Computed values

N2H8NbCl6 (Fm-3m); r2SCAN+rVV10; field gradient Vzz (Cl): 6.57 ×10²¹ V/m²; field gradient's asymmetry (Cl): 0.42; quadrupole coupling size (Cl): 13.0 MHz; highest NQR line (Cl): 6.68 MHz